Simulation summary

When monoclinic FeHfBr₆ (No. 15) is calculated with r2SCAN+U+rVV10, the ΔE_f is -1.30 eV per atom.
We ran RPA@r2SCAN on orthorhombic MoTlO₄ (No. 65) and found that its ΔE_f is -1.37 eV per atom.
When Bi3NbO7 (P-1) is calculated with r2SCAN, the ΔE_f is -1.85 eV per atom.
We ran r2SCAN on tetragonal Sc₃Pd₄Sn (No. 123) and found that its ΔE_f is -0.87 eV per atom.